Simulation summary

With DFT-r2SCAN, we obtain for Zr5Co3 in P63/mcm a mean net atomic charge of Zr from Bader analysis of 1.08 e and a mean net atomic charge of Co from Bader analysis of -1.80 e.
With DFT-r2SCAN, we obtain for BeGe2La in Cmcm a mean net atomic charge of La from Bader analysis of 1.49 e, a mean net atomic charge of Be from Bader analysis of 1.32 e and a mean net atomic charge of Ge from Bader analysis of -1.40 e.
With DFT-r2SCAN, we obtain for half-Heusler GeNiZr a mean net atomic charge of Zr from Bader analysis of 1.63 e, a mean net atomic charge of Ni from Bader analysis of -0.93 e and a mean net atomic charge of Ge from Bader analysis of -0.70 e.
With DFT-r2SCAN, we obtain for CoY5Zn4 in P4/mmm a mean net atomic charge of Y from Bader analysis of 1.47 e, a mean net atomic charge of Co from Bader analysis of -1.59 e and a mean net atomic charge of Zn from Bader analysis of -1.44 e.
With DFT-r2SCAN, we obtain for Ag3AmSe3 in R-3 a mean net atomic charge of Ag from Bader analysis of 0.29 e, a mean net atomic charge of Am from Bader analysis of 1.57 e and a mean net atomic charge of Se from Bader analysis of -0.81 e.
Calculations on Cu2Se2Sr in Pnma with DFT-r2SCAN yield a mean net atomic charge of Sr from Bader analysis of 1.49 e, a mean net atomic charge of Cu from Bader analysis of 0.30 e and a mean net atomic charge of Se from Bader analysis of -1.05 e.
Calculations on Ag7NbS6 in P1 with DFT-r2SCAN yield a mean net atomic charge of Ag from Bader analysis of 0.40 e, a mean net atomic charge of Nb from Bader analysis of 1.87 e and a mean net atomic charge of S from Bader analysis of -0.77 e.
With DFT-r2SCAN, we obtain for NiPd6Pt in P4/mmm a mean net atomic charge of Ni from Bader analysis of 0.38 e, a mean net atomic charge of Pd from Bader analysis of -0.02 e and a mean net atomic charge of Pt from Bader analysis of -0.23 e.
Calculations on In5Sn7 in Pmm2 with DFT-r2SCAN yield a mean net atomic charge of In from Bader analysis of 0.08 e and a mean net atomic charge of Sn from Bader analysis of -0.06 e.
With DFT-r2SCAN, we obtain for ordered Ga0.1875Al0.8125 in Amm2 a mean net atomic charge of Ga from Bader analysis of -0.77 e and a mean net atomic charge of Al from Bader analysis of 0.18 e.
Calculations on Au2GaMg in P63/mmc with DFT-r2SCAN yield a mean net atomic charge of Mg from Bader analysis of 1.64 e, a mean net atomic charge of Au from Bader analysis of -1.09 e and a mean net atomic charge of Ga from Bader analysis of 0.54 e.
With DFT-r2SCAN, we obtain for Bi4Hf2Ni4Zr in I-42m a mean net atomic charge of Hf from Bader analysis of 1.56 e, a mean net atomic charge of Zr from Bader analysis of 1.52 e, a mean net atomic charge of Ni from Bader analysis of -0.77 e and a mean net atomic charge of Bi from Bader analysis of -0.39 e.
With r²SCAN+rVV10, we obtain for C24H30Dy2O18P6 in P-1 a mean net atomic charge of Dy from Bader analysis of 2.34 e, a mean net atomic charge of H from Bader analysis of 0.18 e, a mean net atomic charge of C from Bader analysis of -0.20 e, a mean net atomic charge of P from Bader analysis of 3.66 e and a mean net atomic charge of O from Bader analysis of -1.52 e.
Calculations on AgF6TeTl in P3 with DFT-r2SCAN yield a mean net atomic charge of Tl from Bader analysis of 0.92 e, a mean net atomic charge of Ag from Bader analysis of 0.78 e, a mean net atomic charge of Te from Bader analysis of 2.76 e and a mean net atomic charge of F from Bader analysis of -0.74 e.
With DFT-r2SCAN, we obtain for YSiB in P-6m2 a mean net atomic charge of Y from Bader analysis of 1.53 e, a mean net atomic charge of Si from Bader analysis of 0.60 e and a mean net atomic charge of B from Bader analysis of -2.13 e.
With DFT-r2SCAN, we obtain for Pd4PtTi in C2/m a mean net atomic charge of Ti from Bader analysis of 1.61 e, a mean net atomic charge of Pd from Bader analysis of -0.27 e and a mean net atomic charge of Pt from Bader analysis of -0.51 e.
With DFT-r2SCAN, we obtain for GeLaRh2Sn in P4/nmm a mean net atomic charge of La from Bader analysis of 1.61 e, a mean net atomic charge of Rh from Bader analysis of -0.90 e, a mean net atomic charge of Sn from Bader analysis of 0.20 e and a mean net atomic charge of Ge from Bader analysis of -0.01 e.
With DFT-r2SCAN, we obtain for Ca6MgZn5 in Cmmm a mean net atomic charge of Ca from Bader analysis of 1.27 e, a mean net atomic charge of Mg from Bader analysis of -0.38 e and a mean net atomic charge of Zn from Bader analysis of -1.45 e.
With DFT-r2SCAN, we obtain for In4IrPtSr2 in Amm2 a mean net atomic charge of Sr from Bader analysis of 1.37 e, a mean net atomic charge of Ir from Bader analysis of -1.54 e, a mean net atomic charge of Pt from Bader analysis of -1.51 e and a mean net atomic charge of In from Bader analysis of 0.08 e.
Calculations on TaRhGa in P-6m2 with DFT-r2SCAN yield a mean net atomic charge of Ta from Bader analysis of 1.16 e, a mean net atomic charge of Rh from Bader analysis of -1.07 e and a mean net atomic charge of Ga from Bader analysis of -0.09 e.
Calculations on Ca4Cu2Ga3 in C2/m with DFT-r2SCAN yield a mean net atomic charge of Ca from Bader analysis of 1.18 e, a mean net atomic charge of Cu from Bader analysis of -0.93 e and a mean net atomic charge of Ga from Bader analysis of -0.96 e.
With DFT-r2SCAN, we obtain for BaGe2Ru2 in I4/mmm a mean net atomic charge of Ba from Bader analysis of 1.31 e, a mean net atomic charge of Ru from Bader analysis of -0.48 e and a mean net atomic charge of Ge from Bader analysis of -0.18 e.
Calculations on Cu3NiPt12 in P4/mmm with DFT-r2SCAN yield a mean net atomic charge of Ni from Bader analysis of 0.57 e, a mean net atomic charge of Pt from Bader analysis of -0.17 e and a mean net atomic charge of Cu from Bader analysis of 0.51 e.
With r²SCAN+U, we obtain for CrF6Ir in R-3 a mean net atomic charge of Cr from Bader analysis of 2.07 e, a mean net atomic charge of Ir from Bader analysis of 1.83 e and a mean net atomic charge of F from Bader analysis of -0.65 e.
With DFT-r2SCAN, we obtain for CoNi2Pt in Pmm2 a mean net atomic charge of Co from Bader analysis of 0.40 e, a mean net atomic charge of Ni from Bader analysis of 0.11 e and a mean net atomic charge of Pt from Bader analysis of -0.62 e.
Calculations on La4RhZn in F-43m with DFT-r2SCAN yield a mean net atomic charge of La from Bader analysis of 0.76 e, a mean net atomic charge of Rh from Bader analysis of -1.92 e and a mean net atomic charge of Zn from Bader analysis of -1.09 e.
Calculations on CuFeRb2Se4 in Fddd with r²SCAN+rVV10 yield a mean net atomic charge of Rb from Bader analysis of 0.80 e, a mean net atomic charge of Cu from Bader analysis of 0.45 e, a mean net atomic charge of Fe from Bader analysis of 0.89 e and a mean net atomic charge of Se from Bader analysis of -0.74 e.
Calculations on NbTa4V in C2/m with DFT-r2SCAN yield a mean net atomic charge of Ta from Bader analysis of -0.09 e, a mean net atomic charge of Nb from Bader analysis of 0.04 e and a mean net atomic charge of V from Bader analysis of 0.31 e.
Calculations on elemental antimony in Pmma with r²SCAN+rVV10 yield a mean net atomic charge of Sb from Bader analysis of 0.00 e.
With DFT-r2SCAN, we obtain for HfZn2 in P63/mmc a mean net atomic charge of Hf from Bader analysis of 1.44 e and a mean net atomic charge of Zn from Bader analysis of -0.72 e.
Calculations on In2Te2Y5 in Cmce with r²SCAN+rVV10 yield a mean net atomic charge of Y from Bader analysis of 1.47 e, a mean net atomic charge of In from Bader analysis of -2.02 e and a mean net atomic charge of Te from Bader analysis of -1.65 e.
Calculations on AgMg3Rh2 in P4/mmm with DFT-r2SCAN yield a mean net atomic charge of Mg from Bader analysis of 1.58 e, a mean net atomic charge of Rh from Bader analysis of -1.79 e and a mean net atomic charge of Ag from Bader analysis of -1.14 e.